Calculated properties

Task: estimate the B3LYP result for tetragonal germanium(IV) oxide.
Answer: cell volume 57.18 Å³ and number of formula units Z 2

Q: What does r²SCAN give for Y₇O₆F₉ (Pc)?
A: The cell volume (Z = 2) is 580.8 Å³.

Task: estimate the PET-OMat-S (machine-learned potential) result for RhRu₃Sc₄ (Fmmm).
Answer: cell volume (Z = 4) 531.3 Å³

Q: What does rVV10 give for Rh₂NbCa (P4/mmm)?
A: The cell volume is 74.94 Å³ and the number of formula units Z is 1.

Task: estimate the PET-OMAD-S (machine-learned potential) result for SnGe (P63mc).
Answer: cell volume 114.0 Å³, number of formula units Z 2 and volume per atom 28.51 Å³

Q: What does PBEsol give for OsRbF₆ (R3̄)?
A: The cell volume (hexagonal axes, 24 atoms) is 397.8 Å³ and the volume per atom is 16.57 Å³.

Task: estimate the r²SCAN+U result for AlNi₃Li₂O₆ (C2).
Answer: cell volume (24 atoms) 205.7 Å³

Task: estimate the PET-OMAD-S (machine-learned potential) result for Hg₂Pb₂S₃Se (R3̄m).
Answer: cell volume (hexagonal axes) 561.1 Å³ and number of formula units Z 3

Q: What does Stillinger-Weber (force field) give for HgCdSTe (R3m)?
A: The cell volume (hexagonal axes) is 349.4 Å³, the number of formula units Z is 3 and the volume per atom is 29.12 Å³.

Task: estimate the MS1 result for GdAl2 (Fd-3m).
Answer: cell volume 489.1 Å³ and number of formula units Z 8

Q: What does rev-vdW-DF2 give for PtBa₂ (P4₂/mnm)?
A: The cell volume (6 atoms) is 255.2 Å³.

Q: What does SevenNet-l3i5 (machine-learned potential) give for LiZrIrNi (F-43m)?
A: The cell volume (Z = 4) is 237.5 Å³.

Task: estimate the PET-OMat-S (machine-learned potential) result for Mg₅S₂SeTe₂ (Cm).
Answer: cell volume 558.4 Å³ and number of formula units Z 2

Q: What does LDA give for Ir₂SbAsTe₂ (Pm)?
A: The cell volume (Z = 1) is 128.3 Å³.

Q: What does rev-vdW-DF2 give for Nb2Sn2TeS5Se2 (Cm)?
A: The cell volume is 577.8 Å³ and the number of formula units Z is 2.

Task: estimate the HSE06 result for HgThAsP (R3m).
Answer: cell volume (hexagonal axes) 397.8 Å³ and number of formula units Z 3